Mg4RhAu (space group P4/mmm, #123)
functional: r2SCAN
volume of the unit cell (Z = 1): 106.4 Å³

CdAlAsSe (space group R3m)
functional: HSE06
cell volume (hexagonal axes): 305.5 Å³
number of formula units Z: 3

burnt lime
functional: r2SCAN
cell volume (Z = 4): 110.2 Å³

Al6P3As2Sb (space group Cm, #8)
functional: r2SCAN
conventional cell volume: 542.5 Å³
number of atoms in the cell: 24

YIr3B2 (space group P6/mmm, #191)
functional: r2SCAN
unit cell volume (Z = 1): 80.22 Å³

ZrV3N4 (space group Cmmm, #65)
functional: PET-OMat-S (machine-learned potential)
remark: not the ground state
conventional cell volume: 154.5 Å³
number of atoms in the cell: 16

ZrNb2Al (space group P4/mmm, #123)
functional: r2SCAN
volume of the unit cell: 74.64 Å³
number of formula units Z: 1

Na2ThSnS4 (space group P2/m, #10)
functional: PBEsol
cell volume V: 191.9 Å³
number of formula units Z: 1
volume per atom: 23.98 Å³

Mo2CH (space group P4/mmm, #123)
functional: PBEsol
unit cell volume: 37.84 Å³
number of atoms in the cell: 4

magnesium chloride bromide (space group P2_1/c, #14)
functional: HSE06+D3
cell volume: 283.8 Å³
number of formula units Z: 4

Cr2BeB3 (space group P6_3/mmc, #194)
functional: r2SCAN
cell volume (Z = 2): 88.44 Å³

Hf3Ge3N8 (space group R3, #146)
functional: PBE
unit-cell volume (hexagonal axes, Z = 3): 575.9 Å³